Ti₂MoGe₂Si₄ (space group C222) by r2SCAN+SOC -> cell volume 257.3 Å³, number of formula units Z 2
Zr₅Ge₃Te (space group Aea2) by r2SCAN -> unit cell volume (Z = 4) 739.1 Å³
BaAuSn (space group P63/mmc) by LDA -> volume of the conventional unit cell 179.0 Å³, number of formula units Z 2, volume per atom 29.83 Å³
Pb₃MgS₄ (space group Pmn2₁) by HSE06 -> cell volume (Z = 2) 404.0 Å³
Co₃Ni₂Pd (space group C2/m) by r2SCAN -> volume of the unit cell 274.3 Å³, number of formula units Z 4, volume per atom 11.43 Å³
Ti3Al (space group P63/mmc) by N12 -> volume of the conventional unit cell (Z = 2) 130.0 Å³, volume per atom 16.25 Å³
Li₃AgBr₃I (space group Cm) by PET-OMat-S (machine-learned potential) -> cell volume 458.0 Å³, number of formula units Z 2, volume per atom 28.63 Å³
γ-TiAl by LDA -> conventional cell volume (Z = 1) 30.40 Å³
TiGeTe₄ (space group P2/m) by r2SCAN+D4 -> cell volume V (6 atoms) 171.7 Å³
InTe (space group P6₃/mmc) by PBE+D3(BJ) -> volume of the conventional unit cell 283.4 Å³, number of formula units Z 4, volume per atom 35.43 Å³
AuCuO₂ (space group R-3m) by r2SCAN -> conventional cell volume (hexagonal axes, Z = 3) 170.9 Å³, volume per atom 14.24 Å³
Fe₂Te₃Se (space group Pm) by r2SCAN+rVV10 -> unit cell volume 118.7 Å³, number of formula units Z 1
MgScGa₆ (space group P4/mmm) by r2SCAN -> unit-cell volume (Z = 1) 138.1 Å³, volume per atom 17.26 Å³
IrCu₇ (space group Pmmm) by PET-MAD-S 1.6 (machine-learned potential) -> unit cell volume (Z = 1) 95.47 Å³
Fe₁₀AlB₃ (space group Fm-3m) by r2SCAN -> unit-cell volume (112 atoms) 1204 Å³
La₄HfZr₂O₁₂ (space group R-3) by MACE-MPA-0 (machine-learned potential) -> cell volume V (hexagonal axes, 57 atoms) 797.1 Å³
Cs₂Cd₂S₃ (space group C2/m) by r2SCAN+rVV10 -> unit-cell volume 431.5 Å³, number of atoms in the cell 14
Tl2ClBr (space group Amm2) by PET-MAD-S 1.6 (machine-learned potential) -> unit cell volume 262.1 Å³, number of formula units Z 2
KTlSn2Br6 (space group R3) by SOGGA -> cell volume (hexagonal axes) 1074 Å³, number of formula units Z 3, volume per atom 35.79 Å³
SrO3 (space group Aea2) by MS1 -> volume of the unit cell 236.2 Å³, number of atoms in the cell 16
Ba₄Pt₃O₉ (space group P1) by r2SCAN -> cell volume V (Z = 3) 764.6 Å³
R-Nb₂O₅ by PBE -> unit cell volume (Z = 2) 200.8 Å³, volume per atom 14.34 Å³
As₅P₃ (space group P1) by r2SCAN+D3(BJ) -> unit-cell volume (Z = 1) 175.5 Å³
CsRbO (space group F-43m) by r2SCAN -> volume of the unit cell (12 atoms) 338.3 Å³